Calculated properties

## TaCrCoPt in No. 10
PET-OMat-S (machine-learned potential) results
unit cell volume (Z = 1): 55.43 Å³

## ScAg5Si in No. 123
r2SCAN+SOC results
unit cell volume: 128.6 Å³
number of atoms in the cell: 7
volume per atom: 18.37 Å³

## PbBi7O8Cl8 in No. 99
HSE06+D3 results
volume of the conventional unit cell: 871.7 Å³
number of formula units Z: 2

## NbW8 in No. 139
r2SCAN results
unit cell volume (18 atoms): 290.8 Å³
volume per atom: 16.15 Å³

## CaAg2S2 in No. 164
r2SCAN results
unit cell volume (5 atoms): 103.6 Å³

## Cs3Y2BiSe6 in No. 12
r2SCAN+rVV10 results
volume of the conventional unit cell (24 atoms): 780.2 Å³
volume per atom: 32.51 Å³

## HfZr3Ti3Ga in P3m1
SOGGA results
unit cell volume: 304.2 Å³
number of formula units Z: 2

## Nd2NiO4 in No. 64
r2SCAN+U results
cell volume (Z = 4): 367.1 Å³

## NaSr2SiI in P4mm
PBEsol results
unit cell volume: 210.0 Å³
number of formula units Z: 1

## TiCo2Mn in No. 225
PBEsol results
unit cell volume (16 atoms): 190.0 Å³

## Zr2NbAg in No. 123
r2SCAN results
volume of the unit cell (Z = 1): 81.06 Å³

## C28H24CoN6O8 in P-1
r2SCAN+rVV10 results
unit cell volume (67 atoms): 672.0 Å³

## Ag2AlGaS4 in No. 121
PBEsol results
unit cell volume: 332.3 Å³
number of formula units Z: 2
volume per atom: 20.77 Å³

## V2N in Pnnm
r2SCAN results
volume of the conventional unit cell (Z = 2): 61.86 Å³
volume per atom: 10.31 Å³

## Hf5ZnSnSb2 in Cmcm
r2SCAN results
unit cell volume (Z = 4): 731.5 Å³

## Bi4AsTe4I in C2/m
PBE+D3(BJ) results
unit-cell volume (20 atoms): 658.5 Å³

## C36H20F8N4O8 in No. 2
r2SCAN+rVV10 results
volume of the conventional unit cell (76 atoms): 741.8 Å³

## LiRhSc2 in No. 225
r2SCAN results
unit cell volume: 280.0 Å³
number of atoms in the cell: 16

## Ta16W16O87Te in No. 160
r2SCAN+rVV10 results
unit cell volume (hexagonal axes): 5627 Å³
number of formula units Z: 3
volume per atom: 15.63 Å³

## CsCu2I3 in Cmcm
r2SCAN results
conventional cell volume (24 atoms): 857.5 Å³

## cesium oxide (Cs2O) in No. 164
rev-vdW-DF2 results
unit cell volume (3 atoms): 100.8 Å³

## Zr2Ir3Ga2 in No. 166
mBEEF results
unit cell volume (hexagonal axes, Z = 3): 359.9 Å³
volume per atom: 17.14 Å³

## CH7N7O4 in No. 7
rVV10 results
remark: doubtful: the cell isn't fully relaxed
cell volume V (Z = 2): 343.3 Å³

## CsNa2BN2 in I4/mmm
r2SCAN results
unit cell volume: 199.3 Å³
number of formula units Z: 2